First-principles data

* MgZnGeO4 (Cm): PBEsol median of the energy distribution of optical transitions 9.001 eV
* rocksalt magnesium oxide: WC median of the energy distribution of optical transitions 11.23 eV
* SbNbO4 (C2/c, No. 15): r²SCAN median of the energy distribution of optical transitions 6.009 eV
* tetradymite-type Bi2Se2Te, +2.4% uniaxial strain along [0001]: rev-vdW-DF2 median of the energy distribution of optical transitions 2.039 eV, energy relative to the unstrained structure 1.495 meV per atom, uniaxial tensile stress (negative in compression) 0.639 GPa
* Pb3Te2Br2 (C2/m), -0.75% biaxial strain in the (001) plane: r²SCAN median of the energy distribution of optical transitions 3.341 eV, energy relative to the unstrained structure 0.764 meV per atom, mean in-plane stress σ∥ (positive = tensile) -0.399 GPa
* RbCuC2 (P4/mmm): r²SCAN median of the energy distribution of optical transitions 4.402 eV
* chalcopyrite-type CuPN2, -1.2% biaxial strain in the (001) plane: PBEsol median of the energy distribution of optical transitions 7.109 eV, energy relative to the unstrained structure 2.982 meV per atom, mean in-plane stress σ∥ (positive = tensile) -3.669 GPa
* Pb2H2O2ClBr (P3m1, No. 156): DD-RSH-CAM median of the energy distribution of optical transitions 8.085 eV
* HfTi2GeO8 (Cmmm, No. 65): PBEsol0 median of the energy distribution of optical transitions 9.204 eV
* sulfur dioxide (P4_2/mbc, No. 135): rev-vdW-DF2 median of the energy distribution of optical transitions 7.974 eV
* Sr4O2TeSe (Amm2, No. 38): PBEsol median of the energy distribution of optical transitions 5.352 eV
* Cu2SiSe3 (Cc, No. 9), +4.5% biaxial strain in the (100) plane, other dimensions held: PBEsol median of the energy distribution of optical transitions 2.071 eV, energy relative to the unstrained structure 39.99 meV per atom, mean in-plane stress σ∥ (positive = tensile) 6.365 GPa
* Rb2GeBr3Cl2I (P1): HSE06 median of the energy distribution of optical transitions 6.795 eV
* Ge (P43212), +1.5% biaxial strain in the (100) plane: LDA median of the energy distribution of optical transitions 1.972 eV, energy relative to the unstrained structure 3.924 meV per atom, mean in-plane stress σ∥ (positive = tensile) 2.056 GPa
* Na2BeGeP2 (P3m1), on the lattice of Na2BeGeAs2: AK13 median of the energy distribution of optical transitions 5.047 eV
* zinc peroxide (Pa-3, No. 205), +2% uniaxial strain along [110]: PBEsol median of the energy distribution of optical transitions 9.092 eV, energy relative to the unstrained structure 1.996 meV per atom, uniaxial tensile stress (negative in compression) 3.465 GPa